Computed values

When C4H20B4Cl2N2O6 in P-1, #2 (+2.4% uniaxial strain along [010], other dimensions held) is calculated with rVV10, the strain energy Es is 0.532 meV/atom and the uniaxial tensile stress (negative in compression) is 0.746 GPa. When WCr4 in I4/m, #87 is calculated with PBEsol, the N(E) within ~0.2 eV of EF is 0.700 states/eV per atom. We ran SevenNet-l3i5 (machine-learned potential) on HfTaCSi in R3m, #160 and found that its bulk modulus K is 172 GPa. When Hf4ZnPN2 in P-6m2, #187 is calculated with r2SCAN, the average atomic basin volume of hafnium from Bader analysis is 13.3 Å^3, the average atomic basin volume of zinc from Bader analysis is 22.7 Å^3, the average atomic basin volume of phosphorus from Bader analysis is 20.1 Å^3 and the average atomic basin volume of nitrogen from Bader analysis is 12.3 Å^3. When Mo2Rh6Pt in C2/m, #12 is calculated with r2SCAN, the density of electronic states at εF is 0.89 per eV per atom. When V6CrOsRu4 in Immm, #71 is calculated with AM05, the N(E) within ~0.4 eV of EF is 1.110 states/eV per atom. When Ag2NiGaF7 in Imma, #74 is calculated with r²SCAN+U, the volume is 13 Å3/atom. We ran PBEsol on a thin film exposing the (100) face of Pd8SbTe2 (about 7 Å thick (on the ordered crystal's own axes)) and found that its N(E) within ~0.2 eV of EF is 0.401 states/eV per atom.